Task: estimate the r²SCAN result for Y2Ir4InSn3 in P-4m2.
Answer: Y-site Vzz 3.35 ×10²¹ V/m², quadrupole asymmetry parameter for yttrium 0.11, In-site Vzz -5.49 ×10²¹ V/m², quadrupole asymmetry parameter for indium 0.00, modulus of the indium nuclear quadrupole coupling e²Qq/h 102 MHz and highest In NQR frequency 17.1 MHz

Task: estimate the r²SCAN result for Hf2NbNi in P4/mmm.
Answer: Hf-site Vzz 2.69 ×10²¹ V/m², quadrupole asymmetry parameter for hafnium 0.00, modulus of the hafnium nuclear quadrupole coupling e²Qq/h 219 MHz, highest Hf NQR frequency 47.0 MHz, Nb-site Vzz 4.05 ×10²¹ V/m² and quadrupole asymmetry parameter for niobium 0.00

Task: estimate the r²SCAN+rVV10 result for CsTlAg2Cl4 in I222.
Answer: Ag-site Vzz -16.7 ×10²¹ V/m², quadrupole asymmetry parameter for silver 0.36, Cl-site Vzz 10.8 ×10²¹ V/m², quadrupole asymmetry parameter for chlorine 0.36, modulus of the chlorine nuclear quadrupole coupling e²Qq/h 21.4 MHz and highest Cl NQR frequency 10.9 MHz

Task: estimate the r²SCAN result for YVRu2 in P4/mmm.
Answer: Ru-site Vzz 2.59 ×10²¹ V/m², quadrupole asymmetry parameter for ruthenium 0.00, modulus of the ruthenium nuclear quadrupole coupling e²Qq/h 28.8 MHz and highest Ru NQR frequency 8.65 MHz

Q: What does r²SCAN give for SrIrPtGa2 in P4/nmm?
A: The Sr-site Vzz is -0.14 ×10²¹ V/m², the quadrupole asymmetry parameter for strontium is 0.00, the modulus of the strontium nuclear quadrupole coupling e²Qq/h is 1.04 MHz and the highest Sr NQR frequency is 0.174 MHz.

Task: estimate the r²SCAN result for L12 PdCu3 in Pm-3m.
Answer: Pd-site Vzz 0.00 ×10²¹ V/m², Cu-site Vzz 2.78 ×10²¹ V/m², quadrupole asymmetry parameter for copper 0.00, modulus of the copper nuclear quadrupole coupling e²Qq/h 14.8 MHz and highest Cu NQR frequency 7.40 MHz

Task: estimate the r²SCAN result for Ba2Mg6AgAl in R-3m.
Answer: Ba-site Vzz -5.33 ×10²¹ V/m², quadrupole asymmetry parameter for barium 0.00, modulus of the barium nuclear quadrupole coupling e²Qq/h 30.4 MHz, highest Ba NQR frequency 15.2 MHz, Mg-site Vzz -1.86 ×10²¹ V/m² and quadrupole asymmetry parameter for magnesium 0.05

Q: What does r²SCAN give for NbVGa2 in P4/mmm?
A: The Nb-site Vzz is 5.45 ×10²¹ V/m², the quadrupole asymmetry parameter for niobium is 0.00, the modulus of the niobium nuclear quadrupole coupling e²Qq/h is 42.2 MHz, the highest Nb NQR frequency is 7.03 MHz, the V-site Vzz is 2.98 ×10²¹ V/m² and the quadrupole asymmetry parameter for vanadium is 0.00.

Q: What does r²SCAN give for MnCu5Zn6 in Immm?
A: The Mn-site Vzz is -1.59 ×10²¹ V/m², the quadrupole asymmetry parameter for manganese is 0.92, the modulus of the manganese nuclear quadrupole coupling e²Qq/h is 12.7 MHz and the highest Mn NQR frequency is 3.40 MHz.

Q: What does r²SCAN+U give for Cs4Mn2PdF12 in I4_1/amd?
A: The Cs-site Vzz is -1.26 ×10²¹ V/m², the quadrupole asymmetry parameter for cesium is 0.40, the modulus of the cesium nuclear quadrupole coupling e²Qq/h is 0.105 MHz, the highest Cs NQR frequency is 0.022 MHz, the Mn-site Vzz is 2.31 ×10²¹ V/m² and the quadrupole asymmetry parameter for manganese is 0.52.

Task: estimate the r²SCAN+rVV10 result for Y3ZrSb5 in P63/mcm.
Answer: Y-site Vzz -1.72 ×10²¹ V/m², quadrupole asymmetry parameter for yttrium 0.75, Zr-site Vzz -7.38 ×10²¹ V/m², quadrupole asymmetry parameter for zirconium 0.00, modulus of the zirconium nuclear quadrupole coupling e²Qq/h 31.4 MHz and highest Zr NQR frequency 9.42 MHz

Task: estimate the r²SCAN+rVV10 result for C16H14N2O6S2 in P2_1/c.
Answer: N-site Vzz -8.07 ×10²¹ V/m², quadrupole asymmetry parameter for nitrogen 0.41, modulus of the nitrogen nuclear quadrupole coupling e²Qq/h 3.99 MHz, highest N NQR frequency 3.39 MHz, S-site Vzz 6.29 ×10²¹ V/m² and quadrupole asymmetry parameter for sulfur 0.16

Q: What does r²SCAN give for MgZn3 in P6_3/mmc?
A: The Mg-site Vzz is -0.11 ×10²¹ V/m², the quadrupole asymmetry parameter for magnesium is 0.00, the modulus of the magnesium nuclear quadrupole coupling e²Qq/h is 0.526 MHz, the highest Mg NQR frequency is 0.158 MHz, the Zn-site Vzz is 1.64 ×10²¹ V/m² and the quadrupole asymmetry parameter for zinc is 0.57.

Q: What does r²SCAN give for Y2Au3Al5 in Ibam?
A: The Y-site Vzz is 4.97 ×10²¹ V/m² and the quadrupole asymmetry parameter for yttrium is 0.40.

Task: estimate the r²SCAN+rVV10 result for C5H5BrCuN3O2 in P2_1/c.
Answer: Cu-site Vzz -5.68 ×10²¹ V/m², quadrupole asymmetry parameter for copper 0.47, modulus of the copper nuclear quadrupole coupling e²Qq/h 30.2 MHz, highest Cu NQR frequency 15.7 MHz, Br-site Vzz 16.8 ×10²¹ V/m² and quadrupole asymmetry parameter for bromine 0.73

Q: What does r²SCAN give for NiAu6Zn3 in P2_1/m?
A: The Ni-site Vzz is 1.00 ×10²¹ V/m², the quadrupole asymmetry parameter for nickel is 0.93, the modulus of the nickel nuclear quadrupole coupling e²Qq/h is 3.94 MHz and the highest Ni NQR frequency is 2.23 MHz.

Task: estimate the r²SCAN+rVV10 result for Nb3SBr7 in P3m1.
Answer: Nb-site Vzz -10.4 ×10²¹ V/m², quadrupole asymmetry parameter for niobium 0.00, modulus of the niobium nuclear quadrupole coupling e²Qq/h 80.5 MHz, highest Nb NQR frequency 13.4 MHz, S-site Vzz -2.10 ×10²¹ V/m² and quadrupole asymmetry parameter for sulfur 0.00

Task: estimate the r²SCAN+rVV10 result for BaSr2Pd2 in Cmc2_1.
Answer: Ba-site Vzz -4.68 ×10²¹ V/m², quadrupole asymmetry parameter for barium 0.85, modulus of the barium nuclear quadrupole coupling e²Qq/h 26.7 MHz and highest Ba NQR frequency 14.9 MHz

Q: What does r²SCAN give for Ba8NiIn2 in C2/m?
A: The In-site Vzz is 12.2 ×10²¹ V/m², the quadrupole asymmetry parameter for indium is 0.22, the modulus of the indium nuclear quadrupole coupling e²Qq/h is 228 MHz and the highest In NQR frequency is 37.9 MHz.

Task: estimate the r²SCAN result for LaMgCu2Ge2 in P-3m1.
Answer: Ge-site Vzz 4.89 ×10²¹ V/m², quadrupole asymmetry parameter for germanium 0.00, modulus of the germanium nuclear quadrupole coupling e²Qq/h 23.2 MHz and highest Ge NQR frequency 3.86 MHz

Task: estimate the r²SCAN result for Y2Pt9Al16 in Immm.
Answer: Y-site Vzz -4.22 ×10²¹ V/m² and quadrupole asymmetry parameter for yttrium 0.22

Task: estimate the r²SCAN result for Y4PNSe2 in P2/m.
Answer: P-site Vzz -0.48 ×10²¹ V/m², quadrupole asymmetry parameter for phosphorus 0.94, N-site Vzz -0.76 ×10²¹ V/m², quadrupole asymmetry parameter for nitrogen 0.39, modulus of the nitrogen nuclear quadrupole coupling e²Qq/h 0.374 MHz and highest N NQR frequency 0.316 MHz

Q: What does r²SCAN+rVV10 give for K2SeI2Br4 in I4/m?
A: The I-site Vzz is 69.8 ×10²¹ V/m², the quadrupole asymmetry parameter for iodine is 0.00, the modulus of the iodine nuclear quadrupole coupling e²Qq/h is 1162 MHz, the highest I NQR frequency is 349 MHz, the Br-site Vzz is 47.5 ×10²¹ V/m² and the quadrupole asymmetry parameter for bromine is 0.06.

Task: estimate the r²SCAN result for CaSc3Ni8 in R3m.
Answer: Ca-site Vzz -0.13 ×10²¹ V/m², quadrupole asymmetry parameter for calcium 0.00, modulus of the calcium nuclear quadrupole coupling e²Qq/h 0.126 MHz and highest Ca NQR frequency 0.027 MHz

Task: estimate the r²SCAN result for Sr5ZrTi4O15 in P4/mmm.
Answer: Zr-site Vzz 17.0 ×10²¹ V/m², quadrupole asymmetry parameter for zirconium 0.00, modulus of the zirconium nuclear quadrupole coupling e²Qq/h 72.5 MHz and highest Zr NQR frequency 21.7 MHz

Task: estimate the r²SCAN+rVV10 result for Rb2LiCmCl6 in Fm-3m.
Answer: Rb-site Vzz 0.00 ×10²¹ V/m², Li-site Vzz 0.00 ×10²¹ V/m², Cm EFG Vzz 0.00 ×10²¹ V/m², Cl-site Vzz 3.03 ×10²¹ V/m², quadrupole asymmetry parameter for chlorine 0.00 and modulus of the chlorine nuclear quadrupole coupling e²Qq/h 5.98 MHz

Task: estimate the r²SCAN+rVV10 result for LaEuTe4 in P4mm.
Answer: La-site Vzz 0.84 ×10²¹ V/m², quadrupole asymmetry parameter for lanthanum 0.00, modulus of the lanthanum nuclear quadrupole coupling e²Qq/h 4.18 MHz, highest La NQR frequency 0.896 MHz, Eu-site Vzz 4.23 ×10²¹ V/m² and quadrupole asymmetry parameter for europium 0.00

Task: estimate the r²SCAN result for CaSnF6 in P312.
Answer: Ca-site Vzz -1.45 ×10²¹ V/m², quadrupole asymmetry parameter for calcium 0.00, modulus of the calcium nuclear quadrupole coupling e²Qq/h 1.43 MHz, highest Ca NQR frequency 0.307 MHz, Sn-site Vzz -2.27 ×10²¹ V/m² and quadrupole asymmetry parameter for tin 0.00

Q: What does r²SCAN give for RaZr2F10 in C2/c?
A: The Ra-site Vzz is 2.97 ×10²¹ V/m², the quadrupole asymmetry parameter for radium is 0.44, the Zr-site Vzz is -5.24 ×10²¹ V/m², the quadrupole asymmetry parameter for zirconium is 0.95, the modulus of the zirconium nuclear quadrupole coupling e²Qq/h is 22.3 MHz and the highest Zr NQR frequency is 5.95 MHz.

Task: estimate the r²SCAN result for TiCu5Zn2 in I4/mmm.
Answer: Ti-site Vzz 0.79 ×10²¹ V/m², quadrupole asymmetry parameter for titanium 0.00, modulus of the titanium nuclear quadrupole coupling e²Qq/h 4.72 MHz, highest Ti NQR frequency 1.01 MHz, Zn-site Vzz -1.62 ×10²¹ V/m² and quadrupole asymmetry parameter for zinc 0.00

Q: What does r²SCAN give for TiVC in Pnma?
A: The Ti-site Vzz is -0.89 ×10²¹ V/m², the quadrupole asymmetry parameter for titanium is 0.70, the modulus of the titanium nuclear quadrupole coupling e²Qq/h is 5.30 MHz, the highest Ti NQR frequency is 1.08 MHz, the V-site Vzz is -1.30 ×10²¹ V/m² and the quadrupole asymmetry parameter for vanadium is 0.77.

Task: estimate the r²SCAN result for YCu2Ga in P6_3/mmc.
Answer: Y-site Vzz -1.03 ×10²¹ V/m², quadrupole asymmetry parameter for yttrium 0.00, Cu-site Vzz 1.47 ×10²¹ V/m², quadrupole asymmetry parameter for copper 0.00, modulus of the copper nuclear quadrupole coupling e²Qq/h 7.80 MHz and highest Cu NQR frequency 3.90 MHz